First-principles data

W3B2 (space group P4/mbm, #127), dilute limit of Cu doping by r2SCAN → heat of solution of Cu 0.28 eV, heat of solution of Cu at saturation 0.28 eV, change of volume by one atom of Cu -4.3 Å³, excess of the heat at saturation over that from the element 0.00 eV